compound  symmetry  method  electrical resistivity at 300 K [μΩ·cm]
hexagonal Zn4NiLu  P-6m2  DFT (PBEsol)  23.7
hexagonal ordered NiGa0.5Al0.5  P63/mmc  DFT (PBEsol)  6.7